Simulation summary

Crystal	Symmetry	Theory	Remark	Result
Ca2ZnSi2O7	P-421m	r2SCAN	-	volume of the conventional unit cell 304.6 Å³; number of formula units Z 2
SrYGa8	C2/m	MACE-MPA-0 (machine-learned potential)	doubtful: it relaxed to a cell whose proportions differ from the given one's by over 8%	unit-cell volume 408.3 Å³; number of formula units Z 2
aluminum tantalate	C2/m	PBE	-	unit cell volume 290.0 Å³; number of formula units Z 4
manganese aluminate spinel	Fd-3m	r2SCAN+rVV10	-	conventional cell volume (56 atoms) 547.1 Å³